First-principles data

Task: estimate the r²SCAN result for Bi₂CuNbO₆ (P2₁/c).
Answer: number of 6s electrons per bismuth atom in filled states 1.7, centre of gravity of the occupied Bi 6s states with respect to the top of the valence band -9.49 eV, number of 6p electrons per bismuth atom in filled states 1.3, centre of gravity of the occupied Bi 6p states with respect to the top of the valence band -5.28 eV, number of 3d electrons per copper atom in filled states 9.6 and centre of gravity of the occupied Cu 3d states with respect to the top of the valence band -1.19 eV

Q: What does optPBE-vdW give for FeCdSi5 (Ama2)?
A: The N(E) within ~0.4 eV of EF is 0.528 states/eV per atom.

Q: What does r²SCAN give for LaFe₃Al₂ (P6/mmm)?
A: The shortest Fe–Al bond length is 2.58 Å and the shortest La–Al bond length is 3.05 Å.

Task: estimate the r²SCAN result for Sc₄Co₂CuZn (R-3m).
Answer: intensity reflection coefficient at 450 nm 40 %, intensity reflection coefficient at 550 nm 47 %, intensity reflection coefficient at 633 nm 52 % and intensity reflection coefficient at 650 nm 51 %

Task: estimate the r²SCAN result for CaPtZn (P6₃/mmc).
Answer: number of 5d electrons per platinum atom in filled states 9.5, occupied Pt 5d band center relative to the Fermi level -3.05 eV, number of 3d electrons per zinc atom in filled states 10 and occupied Zn 3d band center relative to the Fermi level -7.45 eV

Task: estimate the HSE06 + SOC result for p-type transport in ordered W₀.₇₅Mo₀.₂₅S₂ (P-6m2).
Answer: S at carrier concentration 1e+18 cm⁻³ and T = 900 K 582 μV/K, S at carrier concentration 1e+19 cm⁻³ and T = 900 K 386 μV/K, S at carrier concentration 1e+20 cm⁻³ and T = 900 K 202 μV/K and S at carrier concentration 1e+21 cm⁻³ and T = 900 K 88 μV/K

Q: What does r²SCAN give for Ti₇NbN₈ (Fm-3m) (600 K)?
A: The median free path of the heat carriers is 88 nm, the median group velocity vg of the heat carriers is 5.1 km/s and the median lifetime of heat-carrying phonons is 16 ps.

Task: estimate the GGA-PBEsol result for Bi₂O₂S (Pnnm) (pressurized to 12 GPa).
Answer: atomic volume 15.7 Å^3/atom